Computed values

When TaAl2B6 [R-3m] is calculated with PET-OMAD-S (machine-learned potential), the elastic Debye temperature is 753.4 K.